## monoclinic Co2V2O5(SeO3)2 (P2_1/m, monoclinic)
r2SCAN+U results
second-order elastic constant C11: 79.4 GPa
second-order elastic constant C12: 31.3 GPa
second-order elastic constant C13: 40.1 GPa
second-order elastic constant C22: 128 GPa
second-order elastic constant C23: 52.7 GPa
second-order elastic constant C33: 139 GPa

## orthorhombic NdCoSi2 (Cmcm, orthorhombic)
r²SCAN results
second-order elastic constant C11: 194 GPa
second-order elastic constant C12: 85.4 GPa
second-order elastic constant C13: 66.7 GPa
second-order elastic constant C22: 227 GPa
second-order elastic constant C23: 94.4 GPa
second-order elastic constant C33: 222 GPa